Mg3HgSe4 in P-43m by r²SCAN+rVV10 -> volume of the conventional unit cell 213.8 Å³, number of formula units Z 1
Hf$_{2}$Ag$_{3}$F$_{14}$ in P$\bar{1}$, no. 2 by r2SCAN -> volume of the conventional unit cell 280.6 Å³, number of atoms in the cell 19, volume per atom 14.77 Å³
TiZrC$_{2}$ in P$\bar{3}$m1, no. 164 by r²SCAN+D3(BJ) -> volume of the conventional unit cell 91.17 Å³, number of formula units Z 2, volume per atom 11.40 Å³
FeNa$_{2}$H$_{2}$F$_{8}$ in C2/m, no. 12 by r²SCAN+U -> volume of the conventional unit cell 282.4 Å³, number of formula units Z 2, volume per atom 10.86 Å³
HfAlN$_{2}$F in P$\bar{6}$m2, no. 187 by PET-MAD-S 1.6 (machine-learned potential) -> volume of the conventional unit cell (5 atoms) 56.49 Å³
Pd$_{3}$K$_{4}$Cs$_{2}$C$_{6}$ in C2/m, no. 12 by r2SCAN -> volume of the conventional unit cell (Z = 2) 770.4 Å³
Zn$_{2}$AgCu$_{3}$Si$_{2}$Se$_{8}$ in C2, no. 5 by PET-OMAD-S (machine-learned potential) -> volume of the conventional unit cell 685.2 Å³, number of formula units Z 2
TaAlPb$_{2}$O$_{6}$ in P4/mmm, no. 123 by PBEsol -> volume of the conventional unit cell (10 atoms) 121.7 Å³
W$_{5}$GeSi$_{4}$ in P4/mmm, no. 123 by PBEsol -> volume of the conventional unit cell 141.2 Å³, number of formula units Z 1
GaAgW in P4/nmm, no. 129 by PET-MAD-S 1.6 (machine-learned potential) -> volume of the conventional unit cell (6 atoms) 96.35 Å³, volume per atom 16.06 Å³
PdCs$_{2}$C$_{2}$ in P$\bar{3}$m1, no. 164 by PBE -> volume of the conventional unit cell (Z = 1) 151.4 Å³
Co$_{5}$Rh$_{4}$Ru in P4/mmm, no. 123 by r²SCAN+rVV10 -> volume of the conventional unit cell (10 atoms) 128.6 Å³